{"compound": "CuAsO2", "space_group": "P-1", "method": "r2SCAN+rVV10", "electrons per atom (filled shells, Cu 3d)": 9.6, "band centre from the valence band top (filled shells, Cu 3d) [eV]": -1.77, "electrons per atom (filled shells, As 4s)": 1.4, "band centre from the valence band top (filled shells, As 4s) [eV]": -9.09, "electrons per atom (filled shells, As 4p)": 1.7, "band centre from the valence band top (filled shells, As 4p) [eV]": -5.73}
{"compound": "La2Ti2O7", "space_group": "P21", "system": "at 300 K", "method": "r2SCAN meta-GGA", "lattice thermal conductivity (a) [W/(m K)]": 2.4, "lattice thermal conductivity (b) [W/(m K)]": 2.2, "lattice thermal conductivity (c) [W/(m K)]": 1.1}
{"compound": "NbKI3Cl3", "space_group": "R3m", "method": "r2SCAN+rVV10", "electrons per atom (filled shells, K 3p)": 6.0, "band centre from the valence band top (filled shells, K 3p) [eV]": -13.45, "electrons per atom (filled shells, Nb 4d)": 3.6, "electrons per atom (filled shells, I 5p)": 5.2, "band centre from the valence band top (filled shells, I 5p) [eV]": -1.55, "electrons per atom (filled shells, Cl 3p)": 5.4}
{"compound": "MgIrPd2B", "space_group": "P4/mmm", "method": "r2SCAN meta-GGA", "elastic constant (C11) [GPa]": 323, "elastic constant (C12) [GPa]": 84.7, "elastic constant (C13) [GPa]": 100, "elastic constant (C33) [GPa]": 419, "elastic constant (C44) [GPa]": 71.5, "elastic constant (C66) [GPa]": 20.2}
{"compound": "Y2Si2O7 (yttrium pyrosilicate)", "space_group": "Fd-3m", "method": "optPBE-vdW", "electron effective mass [m_e]": 1.31}
{"compound": "Mg5SSeTe3", "space_group": "R3m", "method": "r2SCAN meta-GGA", "formation energy [eV/atom]": -1.21}
{"compound": "LiAlAs2O7", "space_group": "C2", "method": "r2SCAN meta-GGA", "vibrational free energy (50 K) [meV/atom]": 82, "vibrational free energy (100 K) [meV/atom]": 81, "vibrational free energy (200 K) [meV/atom]": 74, "vibrational free energy (298 K) [meV/atom]": 61, "vibrational free energy (600 K) [meV/atom]": -13, "vibrational free energy (1000 K) [meV/atom]": -164}
{"compound": "hexagonal WS2 (0001)/orthorhombic CaSc2O4 (100) heterojunction", "method": "r2SCAN+rVV10 with HSE06 band edges", "valence offset (film less substrate) [eV]": 0.35, "conduction offset (film less substrate) [eV]": -3.34}
{"compound": "AgYSrSe2S", "space_group": "Cmcm", "method": "r2SCAN + SOC", "undoped conductivity over relaxation time (a, 900 K) [×10¹⁸ per Ω m s]": 0.00012, "undoped conductivity over relaxation time (b, 900 K) [×10¹⁸ per Ω m s]": 6.6e-05, "undoped conductivity over relaxation time (c, 900 K) [×10¹⁸ per Ω m s]": 3.8e-05}
{"compound": "Pd4Si", "space_group": "P4/nbm", "method": "r2SCAN meta-GGA", "bulk modulus [GPa]": 171, "experiment": "Pd4Si (amorphous): bulk modulus 182 GPa (298 K, derived from measured elastic constants)"}
{"compound": "UBa2Na2O2S4", "space_group": "P-1", "system": "N_S, site 2i at 0.1 0.2 0.62", "method": "HSE06 hybrid DFT", "transition level above valence band (+1/0) [eV]": 0.17, "transition level below conduction band (+1/0) [eV]": 2.38, "transition level above valence band (0/-1) [eV]": 0.77, "transition level below conduction band (0/-1) [eV]": 1.78}
{"compound": "AlPd2Nb", "space_group": "P4/mmm", "method": "r2SCAN+SOC", "remark": "doubtful: the average over energy may be far from the value at the Fermi level itself, and can even change the other way", "density of states within about 0.4 eV of the Fermi level [states/eV per atom]": 0.584}